{"formula": "CaLa2Pt", "sg": "R3m", "xc": "r²SCAN", "E_hull [meV atom⁻¹]": 86, "atomization energy per atom [eV atom⁻¹]": 4.52, "density of states at the Fermi energy [per eV per atom]": 0.69, "bare electronic specific heat coefficient γ [mJ/(mol K²)]": 6.56, "mass per unit volume [g/cm3]": 5.61, "formation energy per atom including spin-orbit coupling [eV atom⁻¹]": -0.596}
{"formula": "ZrNi6Ga6", "sg": "Immm, no. 71", "xc": "r²SCAN", "E_hull [meV atom⁻¹]": 13, "atomization energy per atom [eV atom⁻¹]": 4.36, "density of states at the Fermi energy [per eV per atom]": 0.54, "bare electronic specific heat coefficient γ [mJ/(mol K²)]": 16.6, "mass per unit volume [g/cm3]": 8.44}
{"formula": "Sc3Fe2RuSi3", "sg": "Amm2", "xc": "PBEsol+DMFT", "electronic specific heat coefficient Cel/T [mJ/(mol K²)]": 17.604}
{"formula": "ordered Ge0.125Si0.875", "sg": "R3, no. 146", "xc": "PET-OMAD-S (machine-learned potential)", "lowest optical phonon frequency at Γ (imaginary shown as negative) [cm⁻¹]": 98.77, "αV/3 (300 K) [×10⁻⁶ K⁻¹]": 2.198, "macroscopic Grüneisen parameter at 300 K": 0.280, "isobaric heat capacity at 300 K [J/(mol K)]": 21.06, "entropy at 298.15 K [J/(mol K)]": 24.74}
{"formula": "Ce2MgGe2", "sg": "P4/mbm, no. 127", "xc": "r²SCAN", "atomization energy per atom [eV atom⁻¹]": 4.27, "density of states at the Fermi energy [per eV per atom]": 0.62, "bare electronic specific heat coefficient γ [mJ/(mol K²)]": 7.30, "mass per unit volume [g/cm3]": 5.99}
{"formula": "Ti5AgSb3", "sg": "P63/mcm, no. 193", "xc": "r²SCAN", "E_hull [meV atom⁻¹]": 24, "atomization energy per atom [eV atom⁻¹]": 4.24, "density of states at the Fermi energy [per eV per atom]": 0.58, "bare electronic specific heat coefficient γ [mJ/(mol K²)]": 12.42, "mass per unit volume [g/cm3]": 7.18, "formation energy per atom including spin-orbit coupling [eV atom⁻¹]": -0.474}
{"formula": "a-Mo–Al–Y–Zr (40 at.% Mo, 23 at.% Al, 20 at.% Y and 17 at.% Zr)", "xc": "r²SCAN", "remark": "a learned potential made the glass", "phonon contribution to the entropy at 300 K [k_B per atom]": 4.14, "zero-point energy [meV atom⁻¹]": 31.3}
{"formula": "Ti2Ni2Pd", "sg": "P4/mbm, no. 127", "xc": "r²SCAN", "E_hull [meV atom⁻¹]": 0.0, "atomization energy per atom [eV atom⁻¹]": 5.05, "density of states at the Fermi energy [per eV per atom]": 0.55, "bare electronic specific heat coefficient γ [mJ/(mol K²)]": 6.45, "mass per unit volume [g/cm3]": 7.86}
{"formula": "ordered Ga0.2Al0.8N", "sg": "I4/m, no. 87", "xc": "r²SCAN", "lowest optical phonon frequency at Γ (imaginary shown as negative) [cm⁻¹]": 248.4, "αV/3 (300 K) [×10⁻⁶ K⁻¹]": 7.106, "linear thermal expansivity normal to the c-axis at 300 K [×10⁻⁶ K⁻¹]": 7.298, "c-axis coefficient of thermal expansion (CTE) at 300 K [×10⁻⁶ K⁻¹]": 6.722, "macroscopic Grüneisen parameter at 300 K": 1.785, "isobaric heat capacity at 300 K [J/(mol K)]": 33.54}
{"formula": "Y3Ga4Ge2", "sg": "C2/m, no. 12", "xc": "r²SCAN", "E_hull [meV atom⁻¹]": 1, "atomization energy per atom [eV atom⁻¹]": 4.25, "density of states at the Fermi energy [per eV per atom]": 0.26, "bare electronic specific heat coefficient γ [mJ/(mol K²)]": 5.58, "mass per unit volume [g/cm3]": 6.14}
{"formula": "Pt2VS6", "sg": "P-1, no. 2", "xc": "r2SCAN+rVV10", "Cv(50 K) [J/(mol K)]": 38.7, "Cv(100 K) [J/(mol K)]": 97.2, "Cv(200 K) [J/(mol K)]": 171.0, "Cv(298 K) [J/(mol K)]": 197.1, "Cv(600 K) [J/(mol K)]": 216.9, "Cv(1000 K) [J/(mol K)]": 221.4}
{"formula": "Mg2Ni2Zn", "sg": "P4/mbm", "xc": "r²SCAN", "E_hull [meV atom⁻¹]": 73, "atomization energy per atom [eV atom⁻¹]": 2.98, "density of states at the Fermi energy [per eV per atom]": 0.63, "bare electronic specific heat coefficient γ [mJ/(mol K²)]": 7.40, "mass per unit volume [g/cm3]": 5.20}
{"formula": "Zr5Si3N", "sg": "P63/mcm", "xc": "r2SCAN, harmonic", "high-to-low edge ratio of the lowest-lying vibrational band gap at the r2SCAN level (1 if no gap opens)": 1.04, "E_ZPE (r2SCAN) [meV atom⁻¹]": 45.6, "DFT (r2SCAN) vibrational entropy at T = 298 K [J/(mol K)]": 225.9}
{"formula": "MgCdSn2P4", "sg": "I-4, no. 82", "xc": "PET-OMAD-S (machine-learned potential)", "lowest optical phonon frequency at Γ (imaginary shown as negative) [cm⁻¹]": 70.10, "αV/3 (300 K) [×10⁻⁶ K⁻¹]": 4.900, "macroscopic Grüneisen parameter at 300 K": 0.589, "isobaric heat capacity at 300 K [J/(mol K)]": 179.84, "entropy at 298.15 K [J/(mol K)]": 244.00}
{"formula": "La3InGa3", "sg": "C2/m, no. 12", "xc": "r²SCAN", "E_hull [meV atom⁻¹]": 45, "atomization energy per atom [eV atom⁻¹]": 3.94, "density of states at the Fermi energy [per eV per atom]": 0.55, "bare electronic specific heat coefficient γ [mJ/(mol K²)]": 9.03, "mass per unit volume [g/cm3]": 6.51}
{"formula": "HfFeNiSi2", "sg": "I-4m2, no. 119", "case": "-2.4% axial strain in the [001] direction", "xc": "PBEsol+DMFT", "electronic specific heat coefficient Cel/T [mJ/(mol K²)]": 12.620}